According to DFT (LDA), LiLaRhSb (F-43m) has a unit cell volume (16 atoms) of 304.5 Å³.